Simulation summary

DFT-r2SCAN run on calcium platinum silicide (Ca₂Pt₃Si) [R-3m] finished: mean Bader basin volume (Ca) = 12.4 Å³, mean Bader basin volume (Pt) = 22.8 Å³, mean Bader basin volume (Si) = 14.2 Å³
BEEF-vdW run on Ta2PtPd [Cmmm], +1.5% biaxial strain in the (001) plane, other dimensions held (remark: doubtful) finished: energy relative to the unstrained cell = 11.56 meV/atom
DFT-r2SCAN run on alpha-CsSb [P212121], (012) surface finished: surface energy = 0.17 J/m²
PBEsol+DMFT run on FePtPdNi intermetallic [I-4m2], (100)-oriented surface, 5.7 Å thick film finished: largest lasting moment of a d shell in the paramagnet = 2.978 μB, largest instantaneous moment of a d shell = 3.087 μB
rigid-ion Morse (force field) run on barium scandium oxide (Ba₃Sc₄O₉) [R-3] finished: lowest optical phonon at the zone centre (negative if imaginary) = 58.44 cm⁻¹
DFT-r2SCAN run on calcium zinc phosphide (CaZnP) [C2/m] finished: shear modulus = 33.6 GPa, Young's modulus = 85.5 GPa, Poisson ratio = 0.27, density = 3.58 g/cm³, hydrostatic bulk modulus = 61.9 GPa, universal anisotropy index = 0.96
r2SCAN+rVV10 run on BrClOPa [R3m] finished: exfoliation energy = 14.7 meV/Å², exfoliation energy = 46 meV/atom, layer step in vacuum level = 0.16 eV, layer net moment = 1 μB per formula unit
DFT-r2SCAN run on Ta₈Nb₃ intermetallic [C2/m] finished: lattice constant a = 15.54 Å, lattice constant b = 4.662 Å, lattice constant c = 5.489 Å, density = 14.42 g/cm³, mean distance to the nearest neighbour = 2.839 Å, β of the conventional cell = 90.20 °